rock-salt barium sulfide, substitutional K impurity at the Ba site
functional: DD-RSH-CAM
remark: further charges may be stable
(+/−) thermodynamic transition level above the valence band edge: 0.81 eV
(+/−) thermodynamic transition level below the conduction band edge: 3.08 eV

tetragonal Al$_2$ZnGeN$_4$ [I$\bar{4}$2m], CB electrons
functional: HSE06 + spin-orbit coupling
S (600 K, doping 1e+18 cm⁻³): -425 uV/K
S (600 K, doping 1e+19 cm⁻³): -233 uV/K
S (600 K, doping 1e+20 cm⁻³): -83 uV/K

hexagonal Sn$_3$Sc$_{10}$As$_3$ [P$\bar{6}$2m]
functional: r²SCAN
number of 3d electrons per scandium atom in filled states: 1.9
centre of gravity of the occupied Sc 3d states with respect to the Fermi energy: -1.73 eV
number of 5s electrons per tin atom in filled states: 1.4
centre of gravity of the occupied Sn 5s states with respect to the Fermi energy: -8.04 eV
number of 5p electrons per tin atom in filled states: 3.4
centre of gravity of the occupied Sn 5p states with respect to the Fermi energy: -2.55 eV

monoclinic TiSn$_2$S$_6$ [C2/m], keeping the Sn$_2$TiSe$_6$ lattice
functional: HISS+SOC
theoretical smallest direct gap: 1.032 eV

cubic Ca$_6$Si$_2$O [Fm$\bar{3}$m], valence-band holes
functional: HSE06 + spin-orbit coupling
S (300 K, doping 1e+18 cm⁻³): 645 uV/K
S (300 K, doping 1e+19 cm⁻³): 447 uV/K
S (300 K, doping 1e+20 cm⁻³): 256 uV/K
S (300 K, doping 1e+21 cm⁻³): 97 uV/K

triclinic TaLa$_3$O$_7$ [P$\bar{1}$]
functional: r²SCAN
elastic stiffness C44: 66.1 GPa
elastic stiffness C55: 84.3 GPa
elastic stiffness C66: 66.8 GPa
elastic stiffness C14: 3.7 GPa
elastic stiffness C15: -1.8 GPa
elastic stiffness C16: 1.7 GPa

HfZrGa2 [C2], -3% biaxial strain in the (100) plane
functional: SevenNet-0 (machine-learned potential)
strain energy per atom: 17.60 meV per atom
direction-averaged in-plane stress σ$_{ip}$ (positive for tension): -5.196 GPa

tetragonal ordered Hf$_{0.5}$Zr$_{0.5}$C [P4/mmm]
functional: r²SCAN
interband part of Im ε(ω) at a photon energy of 3 eV: 10
interband part of Im ε(ω) at a photon energy of 5 eV: 9.9

monoclinic C$_6$H$_{10}$O$_6$ [C2]
functional: r2SCAN+rVV10 shifted to the HSE06 gap
refractive index n in the crystallographic c direction at λ = 589 nm: 1.55
RI at 589 nm (along b): 1.56
index of refraction for 589 nm light polarized perpendicular to the bc-plane: 1.58

monolayer SnO/Bi(0001)
functional: r2SCAN+rVV10
unrelaxed work of separation W$_{sep}$: 0.319 J/m^2
interlayer distance: 2.96 Å
work function Φ of the contact: 4.13 eV
E$_{vac}$(with sheet) − E$_{vac}$(without sheet): -0.161 eV

monoclinic Tl$_3$BrF$_2$ [P2$_1$/m]
functional: r2SCAN+rVV10
bulk modulus K: 19 GPa

cubic AlIrTi$_2$ [F$\bar{4}$3m]
functional: r²SCAN
number of 3d electrons per titanium atom in filled states: 2.9
centre of gravity of the occupied Ti 3d states with respect to the Fermi energy: -1.74 eV
number of 5d electrons per iridium atom in filled states: 8.0
centre of gravity of the occupied Ir 5d states with respect to the Fermi energy: -3.29 eV
number of 3p electrons per aluminum atom in filled states: 2.6
centre of gravity of the occupied Al 3p states with respect to the Fermi energy: -3.11 eV